{"formula": "orthorhombic AgZnCsSe2", "sg": "Cmme, No. 67", "xc": "N12", "conventional cell volume (Z = 4) [Å³]": 586.7}
{"formula": "trigonal Cs3Sb2Br9", "sg": "P-3m1, No. 164", "xc": "r²SCAN+rVV10", "conventional cell volume [Å³]": 513.1, "number of formula units Z": 1}
{"formula": "orthorhombic NiMg3Si2O8", "sg": "Pmc21, No. 26", "xc": "DFT (PBEsol)", "conventional cell volume (28 atoms) [Å³]": 286.4}
{"formula": "rhombohedral Pu2ThI6", "sg": "R3m, No. 160", "xc": "r²SCAN+rVV10", "conventional cell volume (hexagonal axes) [Å³]": 1017, "number of formula units Z": 3, "volume per atom [Å³]": 37.65}
{"formula": "tetragonal Bi2Ag2O2SSe", "sg": "P4mm, No. 99", "xc": "SevenNet-0+D3(BJ) (machine-learned potential)", "conventional cell volume [Å³]": 145.0, "number of atoms in the cell": 8}
{"formula": "tetragonal AlLa2O4", "sg": "I4/mmm, No. 139", "xc": "DFT (r2SCAN)", "conventional cell volume (Z = 2) [Å³]": 178.9}
{"formula": "orthorhombic ScBAs2", "sg": "Amm2, No. 38", "xc": "DFT (PBEsol)", "conventional cell volume [Å³]": 555.3, "number of atoms in the cell": 32, "volume per atom [Å³]": 17.35}
{"formula": "monoclinic Ta3UYbGe4", "sg": "P21, No. 4", "xc": "DFT (r2SCAN)", "conventional cell volume (18 atoms) [Å³]": 335.7}
{"formula": "K2SnBr4", "sg": "C2/m", "xc": "PET-MAD-S 1.6 (machine-learned potential)", "conventional cell volume (Z = 2) [Å³]": 492.7}
{"formula": "orthorhombic Ag2K3O4", "sg": "Cmcm, No. 63", "xc": "DFT (r2SCAN)", "conventional cell volume [Å³]": 672.1, "number of atoms in the cell": 36}
{"formula": "HfTi2C", "sg": "Cmmm", "xc": "BEEF-vdW", "conventional cell volume [Å³]": 125.2, "number of atoms in the cell": 8}
{"formula": "CrF4", "sg": "C2/c", "xc": "r²SCAN+U+rVV10", "conventional cell volume (80 atoms) [Å³]": 935.2, "volume per atom [Å³]": 11.69}
{"formula": "cubic Cu2LaMg", "sg": "Fm-3m, No. 225", "xc": "DFT (PBEsol)", "conventional cell volume [Å³]": 314.0, "number of formula units Z": 4}
{"formula": "Ba8Fe7GaSi4O28", "sg": "P1", "xc": "r²SCAN+U", "conventional cell volume (Z = 1) [Å³]": 745.9}
{"formula": "hexagonal RuN3O3Cl", "sg": "P63mc, No. 186", "xc": "HSE06+D3", "conventional cell volume [Å³]": 287.3, "number of formula units Z": 2}
{"formula": "monoclinic HgAu2SiSTe3", "sg": "Cm, No. 8", "xc": "PET-OMat-S (machine-learned potential)", "conventional cell volume [Å³]": 472.8, "number of formula units Z": 2}
{"formula": "rhombohedral SnHfZn2O6", "sg": "R3, No. 146", "xc": "MACE-MPA-0 (machine-learned potential)", "conventional cell volume (hexagonal axes) [Å³]": 357.4, "number of formula units Z": 3}
{"formula": "B2 MnNi", "sg": "Pm-3m, No. 221", "xc": "DFT (PBEsol)", "conventional cell volume (Z = 1) [Å³]": 22.98}
{"formula": "monoclinic Al3WTi2", "sg": "P2/m, No. 10", "xc": "DFT (r2SCAN)", "conventional cell volume [Å³]": 93.66, "number of formula units Z": 1, "volume per atom [Å³]": 15.61}
{"formula": "SrCaI4", "sg": "P2/m", "xc": "SevenNet-0+D3(BJ) (machine-learned potential)", "conventional cell volume [Å³]": 249.4, "number of formula units Z": 1}
{"formula": "orthorhombic MoSiO5", "sg": "Pnma, No. 62", "xc": "r²SCAN+U+rVV10", "conventional cell volume (Z = 4) [Å³]": 357.3}
{"formula": "RhAl", "sg": "P2/m", "xc": "r²SCAN+SOC", "conventional cell volume [Å³]": 82.58, "number of atoms in the cell": 6, "volume per atom [Å³]": 13.76}
{"formula": "orthorhombic PtLa4Si3", "sg": "Pmm2, No. 25", "xc": "DFT (r2SCAN)", "conventional cell volume [Å³]": 208.5, "number of atoms in the cell": 8}
{"formula": "triclinic Sn2AgKCl6", "sg": "P1, No. 1", "xc": "r²SCAN+rVV10", "conventional cell volume (10 atoms) [Å³]": 276.6}